Formula & Space group & Method & Result \\
\hline
Nb$_{3}$Rh$_{2}$Pt$_{3}$ & Pmmm & DFT-r2SCAN & electrons per atom (filled shells, Nb 4d) 4.1; band centre from the Fermi level (filled shells, Nb 4d) -2.93 eV; electrons per atom (filled shells, Rh 4d) 8.2; band centre from the Fermi level (filled shells, Rh 4d) -3.05 eV; electrons per atom (filled shells, Pt 5d) 8.8; band centre from the Fermi level (filled shells, Pt 5d) -4.22 eV \\
Sr$_{2}$Pt$_{6}$GeP & Pmmn & DFT-r2SCAN & electrons per atom (filled shells, P 3p) 3.6; band centre from the Fermi level (filled shells, P 3p) -5.30 eV \\
SrCu$_{2}$GaAl$_{2}$ & Cmcm & DFT-r2SCAN & electrons per atom (filled shells, Cu 3d) 9.7; band centre from the Fermi level (filled shells, Cu 3d) -3.79 eV; electrons per atom (filled shells, Ga 4s) 1.1; band centre from the Fermi level (filled shells, Ga 4s) -7.14 eV; electrons per atom (filled shells, Ga 4p) 2.7; band centre from the Fermi level (filled shells, Ga 4p) -3.44 eV \\
Ca$_{2}$InGe & Amm2 & DFT-r2SCAN & electrons per atom (filled shells, In 5s) 1.4; band centre from the Fermi level (filled shells, In 5s) -5.37 eV; electrons per atom (filled shells, In 5p) 2.8; band centre from the Fermi level (filled shells, In 5p) -1.77 eV; electrons per atom (filled shells, Ge 4s) 1.5; band centre from the Fermi level (filled shells, Ge 4s) -7.94 eV \\
Y4W2Zn3C3 & C2/c & DFT-r2SCAN & electrons per atom (filled shells, C 2p) 3.3; band centre from the Fermi level (filled shells, C 2p) -3.56 eV \\
La$_{3}$CuSn$_{2}$ & Pnma & DFT-r2SCAN & electrons per atom (filled shells, La 5d) 2.1; band centre from the Fermi level (filled shells, La 5d) -1.66 eV; electrons per atom (filled shells, La 4f) 0.1; band centre from the Fermi level (filled shells, La 4f) -1.29 eV; electrons per atom (filled shells, Cu 3d) 9.7; band centre from the Fermi level (filled shells, Cu 3d) -3.16 eV \\
Sr$_{2}$NiPtIn$_{4}$ & Amm2 & DFT-r2SCAN & electrons per atom (filled shells, Ni 3d) 9.0; band centre from the Fermi level (filled shells, Ni 3d) -1.50 eV; electrons per atom (filled shells, Pt 5d) 9.2; band centre from the Fermi level (filled shells, Pt 5d) -3.27 eV; electrons per atom (filled shells, In 5s) 1.3; band centre from the Fermi level (filled shells, In 5s) -5.64 eV \\
La$_{3}$Rh$_{4}$Si$_{2}$ & C2/m & DFT-r2SCAN & electrons per atom (filled shells, La 5d) 2.0; band centre from the Fermi level (filled shells, La 5d) -2.48 eV; electrons per atom (filled shells, La 4f) 0.2; band centre from the Fermi level (filled shells, La 4f) -1.96 eV; electrons per atom (filled shells, Rh 4d) 8.4; band centre from the Fermi level (filled shells, Rh 4d) -2.60 eV \\
Ca$_{5}$In$_{4}$Ge & P4/mmm & DFT-r2SCAN & electrons per atom (filled shells, Ge 4p) 3.6; band centre from the Fermi level (filled shells, Ge 4p) -1.89 eV \\
AgPd$_{4}$Te$_{8}$ & F-43m & r²SCAN+rVV10 & electrons per atom (filled shells, Ag 4d) 9.8; band centre from the Fermi level (filled shells, Ag 4d) -4.98 eV; electrons per atom (filled shells, Pd 4d) 9.1; band centre from the Fermi level (filled shells, Pd 4d) -4.09 eV; electrons per atom (filled shells, Te 5s) 1.8; band centre from the Fermi level (filled shells, Te 5s) -11.74 eV \\
Cu$_{2}$GaSnTe$_{4}$ & I-42m & r²SCAN+rVV10 & electrons per atom (filled shells, Cu 3d) 9.8; band centre from the Fermi level (filled shells, Cu 3d) -2.74 eV; electrons per atom (filled shells, Ga 4s) 1.2; band centre from the Fermi level (filled shells, Ga 4s) -7.85 eV; electrons per atom (filled shells, Ga 4p) 1.9; electrons per atom (filled shells, Sn 5s) 1.7 \\
Ti$_{2}$FeGe$_{2}$ & C2/m & DFT-r2SCAN & electrons per atom (filled shells, Ti 3d) 3.0; band centre from the Fermi level (filled shells, Ti 3d) -1.79 eV; electrons per atom (filled shells, Fe 3d) 6.9; band centre from the Fermi level (filled shells, Fe 3d) -2.39 eV; electrons per atom (filled shells, Ge 4s) 1.4; band centre from the Fermi level (filled shells, Ge 4s) -9.54 eV \\